crystal & symmetry & theory & volume of the conventional unit cell [Å³] & number of atoms in the cell \\
\hline
CsRbSnF6 & P312, no. 149 & HSE & 217.8 & 9 \\